crystal  space group  functional  cell volume [Å³]  number of formula units Z
KLiTa2O6  Pmm2  PBE  129.5  1